First-principles data

At the PBE0 level, a complex of a La vacancy and F incorporated on the O sublattice in hexagonal La₂O₃ (space group No. 164) (remark: the host may rearrange around F_O–v_La(0); F_O–v_La can rearrange into a lower defect) shows a transition level above valence band (0/-2) of 1.80 eV.
At the r2SCAN+rVV10 with HSE06 band edges level, interstitial I in Rb3Tl2I5 (space group C2/m) (in the growth that favours it most) shows a formation energy with Fermi level at valence band top (charge +1) of 1.15 eV, a formation energy with Fermi level at valence band top (charge 0) of 1.88 eV and a formation energy with Fermi level at valence band top (charge -1) of 3.78 eV.
According to r2SCAN+rVV10, Ir-193 Moessbauer spectrometry of Y₃IrI₃ (space group No. 11) has an isomer shift against Ir metal (Ir) of 2.51 mm/s.
According to DFT-HSE06, PtTiS4 (space group P2/m) has a theoretical least direct gap of 1.29 eV, a theoretical band gap with spin-orbit coupling of 1.23 eV and a theoretical least direct gap with spin-orbit coupling of 1.28 eV.
At the HSE06 + spin-orbit coupling level, an InₓGa₁₋ₓP (x = 0.3125)/ZnSe₁₋ₓTeₓ (x = 0.25) heterostructure, coherently strained to (110)-oriented Ge (remark: this method failed a lab check: barrier for electrons) shows an electron barrier from the first layer into the second of -0.00426 eV.
At the r2SCAN+rVV10 level, a Ca(110)/CoGe₂(201) stack shows a work of separation of 2.12 J/m², a shortest distance across of 2.51 Å and a contact potential of -1.89 eV.
At the DFT-r2SCAN level, Na₂Cu₅Si₄O₁₄ (space group No. 2) shows a mean electron mass of 14.00 electron masses.
According to DFT-r2SCAN, half-Heusler TaIrSn has a gap slope with pressure of 0.0 meV/GPa, a theoretical gap slope with log volume of 0.01 eV, a theoretical least direct gap slope with log volume of -0.36 eV and a hydrostatic bulk modulus of 198 GPa.
At the DFT-HSE06 level, Co incorporated on the Al sublattice in 2H-AlN shows an emission width at 300 K (electron capture at charge 0) of 0.59 eV.
At the DFT-r2SCAN level, Y₃ScZn₄ (space group No. 166) shows a colour CIELAB (L*) of 75, a colour CIELAB (a*) of 2, a colour CIELAB (b*) of 2 and a colour CIELAB (C*) of 2.
According to DFT-r2SCAN, SrPd₃P (space group No. 8) has a colour CIELAB (L*) of 74, a colour CIELAB (a*) of 2, a colour CIELAB (b*) of -1 and a colour CIELAB (C*) of 2.
At the DFT-r2SCAN level, BaRu₂BiP (space group No. 107) shows a bulk modulus of 70 GPa.
At the r2SCAN and HSE06 level, Gd₃Lu₅O₁₂ (space group No. 1) shows a static permittivity of 13.1.
According to r2SCAN+rVV10, Ba₂ScInS₅ (space group No. 36) (absolute temperature 600 K) has a lattice thermal conductivity (a) of 1.7 W/(m K), a lattice thermal conductivity (b) of 0.74 W/(m K) and a lattice thermal conductivity (c) of 0.98 W/(m K).
According to DFT-r2SCAN, Co2Rh (space group Fd-3m) has a net moment of 1.62 μB per atom.
At the DFT-HSE06 level, AlBN2 (space group Pm) (at 2.5 GPa) shows a theoretical band gap of 2.64 eV.
At the DFT-r2SCAN level, Y₃Mg₃ZnGa₂ (space group No. 189) shows a theoretical band gap of 0.00 eV.
At the DFT-PBEsol level, HfPtZn₂ (space group No. 225) shows a theoretical band gap of 0.00 eV.
At the r2SCAN shifted to the HSE06 gap level, DyHo2YN4 (space group P2/m) (remark: 4f levels left out) shows a theoretical onset above band gap of 0.34 eV, an onset of direct absorption at 10 per μm of 1.43 eV, a direct absorption at 589 nm of 20 per μm and an efficiency of an ideal solar cell 0.5 μm thick by direct absorption of 22.0 %.
According to r2SCAN+D3(BJ), AsS₂ (space group No. 12) (uniaxial strain ε = +1% along [010]) has a volume of 23.0 Å³ per atom.
According to DFT-r2SCAN, MgAu₄Al₂ (space group No. 194) has an electrons per atom (filled shells, Au 5d) of 9.7, a band centre from the Fermi level (filled shells, Au 5d) of -5.51 eV, an electrons per atom (filled shells, Al 3p) of 2.6 and a band centre from the Fermi level (filled shells, Al 3p) of -4.57 eV.
At the r2SCAN+rVV10 with HSE06 band edges level, As on Te's site in InSiTe (space group R-3m) shows a transition level above valence band (0/-1) of 0.03 eV and a transition level below conduction band (0/-1) of 0.87 eV.
At the r2SCAN+rVV10 shifted to the HSE06 gap level, C₁₆H₁₂N₆Pd (space group No. 14) shows a refractive index at long wavelengths of 1.94, an electronic permittivity of 3.77, a refractive index at 589 nm of 2.03, a birefringence at long wavelengths of 0.447, a birefringence at 589 nm of 0.532 and a Abbe number of 13.
At the r2SCAN+U level, Bi3Fe2GaO9 (space group Cc) shows a largest atomic moment of 3.91 μB and a lead of parallel spins over the best other order of -149.5 meV per magnetic atom.